Formula & Symmetry & Method & Result \\
\hline
GeSc2Se2Te2 & Pmm2, No. 25 & SevenNet-0 (machine-learned potential) & unit cell volume (Z = 2) 375.8 Å³; volume per atom 26.84 Å³ \\
PbSnIn2Au8Sb4 & Cmmm, No. 65 & r²SCAN & unit cell volume (Z = 2) 747.8 Å³ \\
hexagonal close-packed ruthenium & - & GFN1-xTB (tight binding) & unit cell volume 28.14 Å³; number of atoms in the cell 2 \\
CdZn4Te5 & R3m & Stillinger-Weber (force field) & unit cell volume (hexagonal axes) 882.9 Å³; number of formula units Z 3 \\